Computed values

PdRuV (space group No. 36) by r²SCAN -> bulk modulus 231 GPa
RbTiO(NO3)3 (space group P21) by r2SCAN+rVV10 -> bulk modulus 21 GPa
PtPdMo (space group No. 65) by PET-OMat-S (machine-learned potential) -> bulk modulus 210 GPa
ZnRuMnNb (space group No. 216) by r²SCAN -> bulk modulus 169 GPa
ErPtIn (space group P-62m) by r²SCAN -> bulk modulus 115 GPa
Bi2CaO5 (space group No. 61) by r²SCAN -> bulk modulus 81 GPa
CuDyOTe (space group No. 129) by SevenNet-l3i5 (machine-learned potential) -> bulk modulus 74 GPa
K2MgPbTe4 (space group I-42m) by PET-OMAD-S (machine-learned potential) -> bulk modulus 17 GPa
In5Ca4 (space group No. 194) by r²SCAN -> bulk modulus 36 GPa
Ga4Rh5Ti (space group No. 123) by r²SCAN -> bulk modulus 211 GPa
AlAgTeSe (space group No. 9) by r2SCAN+rVV10 -> bulk modulus 55 GPa
BiMgBaF (space group No. 129) by r2SCAN+rVV10 -> bulk modulus 42 GPa
V2Al2O7 (space group No. 15) by r2SCAN+U -> bulk modulus 137 GPa
AlRuTa2 (space group No. 71) by GGA-PBEsol -> bulk modulus 209 GPa
Pd3NaGe2 (space group No. 74) by r²SCAN -> bulk modulus 103 GPa
SrLaKF6 (space group No. 143) by r²SCAN (remark: doubtful) -> bulk modulus 70 GPa
Mn4Cu3O12 (space group No. 204) by r2SCAN+U -> bulk modulus 216 GPa
AlBeMgAgTe4 (space group No. 82) by r2SCAN+rVV10 -> bulk modulus 49 GPa
Rh5CoZr2Ti4 (space group No. 139) by MACE-MPA-0 (machine-learned potential) -> bulk modulus 161 GPa
VCs3Br6 (space group No. 167) by r2SCAN+U+rVV10 -> bulk modulus 11 GPa
Sn4Mn (space group No. 139) by r²SCAN -> bulk modulus 54 GPa
Ta3Cr8In (space group P3m1) by r²SCAN -> bulk modulus 239 GPa
NbPbNO2 (space group No. 123) by CHGNet 0.3.0 (machine-learned potential) -> bulk modulus 173 GPa
TiTl2O3 (space group No. 62) by r²SCAN -> bulk modulus 26 GPa
Cu2BaTe2 (space group No. 62) by r²SCAN -> bulk modulus 52 GPa
Pd7AuGe2 (space group I4/mmm) by r²SCAN -> bulk modulus 162 GPa
AuPt2Ca2 (space group No. 71) by r²SCAN -> bulk modulus 95 GPa
Zr2Pt (space group I4/mcm) by r²SCAN -> bulk modulus 148 GPa
PtNi2Si (space group No. 140) by r²SCAN -> bulk modulus 231 GPa
AuRhFe2 (space group No. 123) by r²SCAN -> bulk modulus 188 GPa
Au3Ba2As (space group No. 69) by r²SCAN -> bulk modulus 54 GPa
GaSrSb (space group No. 156) by BEEF-vdW -> bulk modulus 32 GPa